{"compound": "Ag3AsO4", "space_group": "P-1", "system": "neutral O-site vacancy (site 3 of 4), 32-site supercell", "method": "r²SCAN", "max. displacement of host atoms [Å]": 1.071}
{"compound": "Bi4Cu3O14V2", "space_group": "P-1", "method": "r²SCAN", "Cu-site μ_spin magnitude (incl. SOC) [μ_B]": 0.63}
{"compound": "Bi2La2Sr", "space_group": "P4/mbm", "method": "r2SCAN+rVV10", "DOS at the Fermi level (SOC included) [per eV per atom]": 0.28}
{"compound": "LaSF", "space_group": "P4/nmm", "system": "holes", "method": "r2SCAN+SOC", "max. power factor/τ (Seebeck magnitude ≥ 100 μV/K, T = 300 K) [×10¹⁰ W/(m K² s)]": 10}